Calculated properties

Formula  Symmetry  Functional  Calculated electronic band gap [eV]
MgBeSiO₄  Pc  evGW0  8.88
KPu2Br5  Immm  HSE06  0.75